DFT results

- CoRhTeO6 (P-31c): r2SCAN+U net magnetic moment μ 0.44 μB per atom
- potassium erbium double tungstate (KErW2O8) (C2/c): r²SCAN electron effective mass along an axis tilted 5 degrees from [10−1] 2.2 m_0, electron effective mass along an axis tilted 20 degrees from [101] 3.5 m_0, me*[010] 28 m_0
- Zr3SnO8 (P-43m), interstitial Mg: r2SCAN, against HSE06's band edges donor transition level below the conduction band minimum 1.24 eV, EA − EV 4.53 eV, min(ET − EV, EC − ET) for the deepest defect level 1.24 eV
- CaLa2Ru (R-3m): r²SCAN crystallographic density Dx 4.819 g/cc, nearest-neighbor distance averaged over all atoms 3.142 Å, lattice parameter along the a axis 4.109 Å, lattice parameter c 29.61 Å, mean Ru-site bond distance (CN = 6) 2.820 Å